Simulation summary

[DFT (r2SCAN)] barium neodymium niobate (Fm-3m) (remark: has imaginary modes): most negative vibrational frequency of the lattice = -131 cm^-1, highest phonon frequency ω_max = 814 cm^-1
[DFT (r2SCAN)] ordered Mg0.75Hg0.25 (P63/mmc) (remark: has imaginary modes): most negative vibrational frequency of the lattice = -92 cm^-1, highest phonon frequency ω_max = 306 cm^-1
[DFT (r2SCAN)] silver indium molybdate (P-3m1) (remark: has imaginary modes): most negative vibrational frequency of the lattice = -49 cm^-1, highest phonon frequency ω_max = 985 cm^-1, zone-center wavenumber νLO of the highest longitudinal mode = 984 cm^-1
[DFT (r2SCAN)] Y4C5 (Pbam) (remark: has imaginary modes): most negative vibrational frequency of the lattice = -145 cm^-1, highest phonon frequency ω_max = 1475 cm^-1
[r2SCAN+rVV10] PbSn2Cl6 (P21/c) (remark: has imaginary modes): most negative vibrational frequency of the lattice = -22 cm^-1, highest phonon frequency ω_max = 254 cm^-1, zone-center wavenumber νLO of the highest longitudinal mode = 254 cm^-1
[r2SCAN+rVV10] CuRhF5 (C2/c) (remark: has imaginary modes): most negative vibrational frequency of the lattice = -63 cm^-1, highest phonon frequency ω_max = 603 cm^-1, zone-center wavenumber νLO of the highest longitudinal mode = 603 cm^-1
[DFT (r2SCAN)] Au3In2 (P-3m1) (remark: has imaginary modes): most negative vibrational frequency of the lattice = -24 cm^-1, highest phonon frequency ω_max = 155 cm^-1
[r2SCAN+rVV10] AgCuSnTe3 (P21/m) (remark: has imaginary modes): most negative vibrational frequency of the lattice = -12 cm^-1, highest phonon frequency ω_max = 224 cm^-1